DFT results

bcc V (110) deposited on monoclinic CoGe (100) by r2SCAN+rVV10 -> work of separation 4.40 J/m², shortest distance across 2.35 Å, contact potential 0.444 eV